Calculated properties

We ran r²SCAN+rVV10 on Tl2PrNdS4 (No. 10) and found that its effective mass of holes along c* is 0.23 mₑ, its mh* along b is 0.49 mₑ and its hole effective mass along [100] is 0.49 mₑ.
When LiZn2InTe4 (No. 121) is calculated with r²SCAN+rVV10, the effective mass of holes in the a–b plane is 0.59 mₑ and the hole eff. mass (c direction) is 0.61 mₑ.
We ran r²SCAN+rVV10 on La2GeTe (No. 160) and found that its effective mass of holes in the a–b plane is 0.27 mₑ and its hole eff. mass (c direction) is 0.71 mₑ.
We ran r2SCAN meta-GGA on SrAg2F8 (I-4) and found that its effective mass of holes in the a–b plane is 26 mₑ and its hole eff. mass (c direction) is 35 mₑ.
We ran r2SCAN meta-GGA on Ca2ThPuN4 (No. 10) and found that its mh* (10° from c) is 0.69 mₑ, its mh* along b is 1.0 mₑ and its hole effective mass at 10 degrees from the direction perpendicular to the bc plane is 2.6 mₑ.
We ran r²SCAN+U on Mg3VO4 (Cmmm) and found that its hole eff. mass (c direction) is 2.2 mₑ, its hole effective mass along [100] is 2.9 mₑ and its mh* along b is 22 mₑ.
We ran r2SCAN meta-GGA on CuScSnS3 (No. 36) and found that its hole eff. mass (c direction) is 1.2 mₑ, its hole effective mass along [100] is 1.5 mₑ and its mh* along b is 2.5 mₑ.
We ran r²SCAN+rVV10 on C14H18 (No. 14) and found that its mh* along b is 4.7 mₑ, its hole effective mass at 8 degrees from the direction perpendicular to the bc plane is 5.1 mₑ and its mh* (8° from c) is 18 mₑ.
When Cs2Cu2HgCl6 (No. 12) is calculated with r²SCAN+rVV10, the mh* along b is 1.0 mₑ, the mh* (16° from c) is 3.6 mₑ and the hole effective mass at 16 degrees from the direction perpendicular to the bc plane is 17 mₑ.
When CdTa(BF4)F6 (P21/c) is calculated with r2SCAN meta-GGA, the effective mass of holes at 3° to the ab-plane normal is 26 mₑ and the mh* along b is 26 mₑ.
When ZnSc2GeO6 (No. 146) is calculated with r2SCAN meta-GGA, the effective mass of holes in the a–b plane is 2.4 mₑ and the hole eff. mass (c direction) is 2.1 mₑ.
We ran r²SCAN+rVV10 on Ge2OBr2 (No. 12) and found that its effective hole mass 8° away from the [10−1] direction is 0.29 mₑ, its mh* along b is 1.4 mₑ and its effective hole mass 25° away from the [101] direction is 6.8 mₑ.
When LiCa3OsO6 (No. 167) is calculated with r2SCAN meta-GGA, the effective mass of holes in the a–b plane is 7.2 mₑ and the hole eff. mass (c direction) is 8.0 mₑ.
When Ga2AtBr (C2/m) is calculated with r²SCAN+rVV10, the mh* along b is 0.085 mₑ, the hole effective mass along [100] is 1.4 mₑ and the effective mass of holes along c* is 14 mₑ.
We ran r²SCAN+rVV10 on KBaAs (No. 194) and found that its effective mass of holes in the a–b plane is 0.56 mₑ and its hole eff. mass (c direction) is 0.13 mₑ.
We ran r2SCAN meta-GGA on AgAl11O17 (No. 40) and found that its hole eff. mass (c direction) is 23 mₑ and its mh* along b is 39 mₑ.
When Ba6As3Br2Cl (P-3m1) is calculated with r²SCAN+rVV10, the effective mass of holes in the a–b plane is 2.4 mₑ and the hole eff. mass (c direction) is 12 mₑ.
We ran r²SCAN+U on ScMo2O6 (No. 4) and found that its hole effective mass along [100] is 0.62 mₑ and its mh* along b is 3.8 mₑ.
We ran r2SCAN meta-GGA on BaCu6Ge2S8 (No. 57) and found that its hole effective mass along [100] is 1.3 mₑ, its hole eff. mass (c direction) is 2.0 mₑ and its mh* along b is 5.3 mₑ.
When Ag2S3 (No. 43) is calculated with r²SCAN+rVV10, the hole effective mass along [100] is 0.31 mₑ, the hole eff. mass (c direction) is 0.89 mₑ and the mh* along b is 0.92 mₑ.
We ran r²SCAN+rVV10 on SbCNS3F6 (No. 2) and found that its hole effective mass at 31 degrees from the direction perpendicular to the bc plane is 6.9 mₑ and its effective hole mass 7° away from the [10−1] direction is 20 mₑ.
When Rb2Na4P6O18·6H2O (P-1) is calculated with r2SCAN meta-GGA, the hole effective mass at 4° from the a axis is 17 mₑ and the effective hole mass at 5 degrees from the direction perpendicular to the a–c plane is 44 mₑ.
We ran r2SCAN meta-GGA on AgZn3GaS5 (No. 1) and found that its mh* (13° from b) is 0.92 mₑ, its hole effective mass at 13 degrees from the direction perpendicular to the bc plane is 2.0 mₑ and its effective mass of holes at 2° to the ab-plane normal is 5.3 mₑ.
When Na2SrCdF6 (No. 14) is calculated with r2SCAN meta-GGA, the mh* along b is 3.3 mₑ, the hole effective mass along [100] is 3.9 mₑ and the effective mass of holes along c* is 29 mₑ.
We ran r²SCAN+rVV10 on NaTl2ScCl6 (No. 14) and found that its effective mass of holes at 6° to the ab-plane normal is 1.3 mₑ, its mh* along b is 2.0 mₑ and its hole effective mass at 6° from the a axis is 3.5 mₑ.
When Na4LaSc3Se8 (No. 166) is calculated with r2SCAN meta-GGA, the effective mass of holes in the a–b plane is 0.54 mₑ and the hole eff. mass (c direction) is 5.1 mₑ.
When C11H10N2O (No. 9) is calculated with r²SCAN+rVV10, the effective mass of holes at 27° to the ab-plane normal is 7.0 mₑ, the mh* along b is 7.2 mₑ and the effective hole mass 7° away from the [10−1] direction is 14 mₑ.
When Au7P10I (P-62m) is calculated with r2SCAN meta-GGA, the effective mass of holes in the a–b plane is 0.48 mₑ and the hole eff. mass (c direction) is 1.6 mₑ.
When Ca2V3O8 (No. 173) is calculated with r²SCAN+U, the effective mass of holes in the a–b plane is 6.1 mₑ.
When K2PbO2 (P-1) is calculated with r2SCAN meta-GGA, the effective hole mass 10° away from the [1−10] direction is 2.0 mₑ, the effective hole mass 8° away from the [011] direction is 4.6 mₑ and the effective hole mass 21° away from the [11−1] direction is 12 mₑ.
When NiGeSbO6 (No. 163) is calculated with r²SCAN+U, the effective mass of holes in the a–b plane is 4.0 mₑ and the hole eff. mass (c direction) is 0.89 mₑ.
We ran r2SCAN meta-GGA on Bi2MgO4 (C2/m) and found that its effective mass of holes at 13° to the ab-plane normal is 0.93 mₑ, its hole effective mass at 13° from the a axis is 2.6 mₑ and its mh* along b is 3.4 mₑ.